r2SCAN meta-GGA run on MnTa2Te4 (C2/m) finished: modulus of elasticity in shear = 30.4 GPa, elastic modulus = 78.7 GPa, Poisson's coefficient ν = 0.29, ρ_calc = 8.85 g/cc, bulk modulus of elasticity = 62.5 GPa, universal anisotropy factor A_U = 1.2
r2SCAN meta-GGA run on SmCo9Si4 (#140) finished: nearest-neighbour Co–Co distance = 2.26 Å, NN Co–Si separation = 2.29 Å, NN Sm–Co separation = 3.12 Å
r2SCAN meta-GGA run on Y2Pt6Sn (#12) finished: ρλ figure of merit along the worst transport axis = 25.1 ×10⁻¹⁶ Ω m²
r²SCAN+rVV10 run on C13H18N4O3S (P-1) finished: calculated lowest direct bandgap = 2.64 eV
HSE06 hybrid DFT run on YBiNi2O6 (R3) finished: calculated lowest direct bandgap = 2.38 eV, calculated energy gap including spin-orbit interaction = 2.27 eV
HSE06 + spin-orbit coupling run on Sn4TeSe2S (#10) finished: undoped electrical conductivity over relaxation time at 300 K = 11 ×10¹⁸ per Ω m s, undoped electrical conductivity over relaxation time at 600 K = 14 ×10¹⁸ per Ω m s, undoped electrical conductivity over relaxation time at 900 K = 18 ×10¹⁸ per Ω m s
rSCAN run on Rb4BeAsP (#160), on the lattice of Cs4BeAsP finished: electron effective mass m* = 0.29 mₑ
r²SCAN+rVV10 run on FeS6F2 (#2) finished: modulus of elasticity in shear = 13.4 GPa, elastic modulus = 33.6 GPa, Poisson's coefficient ν = 0.26, ρ_calc = 2.86 g/cc, bulk modulus of elasticity = 21.2 GPa, universal anisotropy factor A_U = 2.8
r²SCAN+rVV10 run on cubic LaZn(100)/hexagonal Ru(10-10), lattice match 3 finished: interface separation energy = 4.00 J/m2, shortest film–substrate distance = 2.45 Å, CPD = -0.738 eV
r2SCAN meta-GGA run on URuSb (#189) finished: density of states at the Fermi level = 0.65 per eV per atom
r²SCAN+rVV10 run on RbPrS2 (#166) (remark: 4f levels left out) finished: convex hull distance ΔE_hull = 0.0 meV/atom, ρ_calc = 4.08 g/cc
r2SCAN meta-GGA run on MnAuZn2 (#225) finished: density of states at the Fermi level = 0.28 per eV per atom
HSE03 run on RaCrS2 (P4/nmm), spins alternating (110) planes finished: calculated electronic band gap = 1.46 eV
r²SCAN with HSE06 band edges run on kappa-alumina, H_i defect finished: (−1/+1) charge transition level above the VBM = 4.88 eV, (−1/+1) charge transition level below the CBM = 2.12 eV
HSE03 run on Ir2ZnAl (#123) (remark: without LO-TO splitting) finished: top zone-centre optical mode = 370 cm-1
r2SCAN meta-GGA run on Gd3CuGeS7 (#173) finished: zz component of the Gd electric-field-gradient tensor in its principal axis system = -10.6 ×10²¹ V/m², quadrupole asymmetry parameter for gadolinium = 0.86, magnitude of the Gd quadrupole coupling constant = 325 MHz, highest-frequency Gd NQR line = 181 MHz, zz component of the Cu electric-field-gradient tensor in its principal axis system = 8.74 ×10²¹ V/m², quadrupole asymmetry parameter for copper = 0.00
r²SCAN with HSE06 band edges run on lanthanum disilicate (#12), O_i defect, in the growth that favours it most finished: formation energy in the +2 charge state with the Fermi level at the valence band maximum = 1.21 eV, formation energy in the +1 charge state with the Fermi level at the valence band maximum = 1.25 eV, formation energy in the 0 charge state with the Fermi level at the valence band maximum = 2.14 eV, formation energy in the -1 charge state with the Fermi level at the valence band maximum = 4.93 eV, formation energy in the -2 charge state with the Fermi level at the valence band maximum = 7.89 eV
r2SCAN meta-GGA run on Ir2Si3 (R-3c) finished: ρ_calc = 9.40 g/cc, signed distance to the hull of all other phases (positive above) = 252 meV/atom, cohesive energy (E_coh) = 6.08 eV per atom, total DOS at the Fermi energy = 0.53 per eV per atom
DFT (PBEsol) run on SrZnP (#12) (remark: doubtful) finished: harmonic average of the effective mass of holes over crystal directions = 0.594 mₑ
r2SCAN meta-GGA run on Ti3NiBi (#11) finished: density of states at the Fermi level = 0.56 per eV per atom
DFT (PBEsol) run on RuIr (#51) finished: calculated electronic band gap = 0.00 eV
r2SCAN meta-GGA run on α-stannous pyrophosphate (#14) finished: stiffness coefficient c11 = 37.7 GPa, stiffness coefficient c12 = 29.0 GPa, stiffness coefficient c13 = 6.7 GPa, stiffness coefficient c22 = 77.8 GPa, stiffness coefficient c23 = 11.2 GPa, stiffness coefficient c33 = 58.5 GPa
r²SCAN+rVV10 run on orthorhombic RuAs2(010)/rhombohedral BiAlO3(11-20) finished: shortest film–substrate distance = 2.21 Å
r²SCAN with HSE06 band edges run on CaGaO(BO3) (#37), N_O defect, site 8d at 0.2 0.36 0.32, in the growth that favours it most finished: formation energy in the +3 charge state with the Fermi level at the valence band maximum = -0.84 eV, formation energy in the 0 charge state with the Fermi level at the valence band maximum = 2.67 eV, formation energy in the -1 charge state with the Fermi level at the valence band maximum = 5.59 eV
r2SCAN meta-GGA run on LiScO2 (I41/amd) finished: magnitude of the Sc quadrupole coupling constant = 2.45 MHz, highest-frequency Sc NQR line = 0.525 MHz, zz component of the O electric-field-gradient tensor in its principal axis system = -0.59 ×10²¹ V/m², quadrupole asymmetry parameter for oxygen = 0.17, magnitude of the O quadrupole coupling constant = 0.362 MHz, highest-frequency O NQR line = 0.108 MHz
r2SCAN meta-GGA run on MgMnSb (#129) finished: Mn-site μ_spin magnitude (incl. SOC) = 3.73 μB
r2SCAN meta-GGA run on ZrNiGe (#62) finished: mean phonon frequency ⟨ω⟩ for Zr atoms = 175 cm-1, mean phonon frequency ⟨ω⟩ for Ni atoms = 175 cm-1, mean phonon frequency ⟨ω⟩ for Ge atoms = 201 cm-1
HSE06 hybrid DFT run on Al3Ga2PAs4 (#44), at 0.5 GPa finished: lowest Γ-point phonon frequency excluding acoustic modes (imaginary reported as negative) = 70.74 cm-1
r²SCAN+DMFT at 600 K with a fixed double counting run on Ti6Cr6SnGe5 (#189), double counting: fixed, bands: r2scan, kelvin: 600 finished: magnetic-ion contribution to the states at the poorer edge of the DMFT gap (0 if there is no gap or a wide band sets it) = 0.00 %
r²SCAN + spin-orbit coupling run on Ba6Mg7F26 (#71), electrons in the conduction band finished: S at carrier concentration 1e+18 cm⁻³ and T = 900 K = -550 μV/K, S at carrier concentration 1e+19 cm⁻³ and T = 900 K = -353 μV/K, S at carrier concentration 1e+20 cm⁻³ and T = 900 K = -166 μV/K
r²SCAN + spin-orbit coupling run on AgCuIn2Te2Se2 (#5), electrons in the conduction band (remark: The undoped crystal's own electrons and holes change the coefficient by 10 μV/K or more up to 10¹⁸ per cm³ at 600 K and up to 10¹⁹ at 900 K, and the second set's often at heavier doping and lower temperature too. Those values hang on the gap, and on giving electrons and holes the same relaxation time. r2SCAN usually makes a gap too narrow. HSE06 gives these bands a gap of 0.65 eV) finished: S at carrier concentration 1e+18 cm⁻³ and T = 600 K = -138 μV/K, S at carrier concentration 1e+19 cm⁻³ and T = 600 K = -95 μV/K
r²SCAN+rVV10 run on AuSn2Se (#166) finished: ε_2^inter(0.5 eV) = 52, ε_2^inter(0.75 eV) = 45, ε_2^inter(1 eV) = 43, ε_2^inter(1.25 eV) = 33, ε_2^inter(1.5 eV) = 33, ε_2^inter(2 eV) = 26